Calculated properties

* In3P2Bi [I-4m2]: PBEsol volume of the unit cell 349.1 Å³, number of atoms in the cell 12, volume per atom 29.09 Å³
* NbMoCo$_{4}$ [F$\bar{4}$3m]: MACE-MPA-0 (machine-learned potential) unit cell volume (Z = 4) 297.6 Å³
* Bi$_{2}$S$_{2}$IBr [P2/c]: HSE06+D3 volume of the conventional unit cell (12 atoms) 376.0 Å³
* Fe$_{3}$PdB$_{2}$ [Fmm2]: BEEF-vdW unit cell volume (Z = 4) 240.1 Å³
* SiS2-type BeBr$_{2}$: PET-MAD (a learned potential that was trained on r2SCAN), at its own relaxed structure and not DFT's conventional cell volume (Z = 4) 342.2 Å³
* Y$_{11}$Rh$_{4}$In$_{9}$ [Cmmm]: r2SCAN volume of the unit cell (Z = 2) 1165 Å³
* RbBr$_{2}$ [C2/m]: r2SCAN+rVV10 conventional cell volume (Z = 4) 420.4 Å³
* KCuH$_{2}$ [C2/m]: PBEsol volume of the unit cell 247.3 Å³, number of atoms in the cell 16, volume per atom 15.46 Å³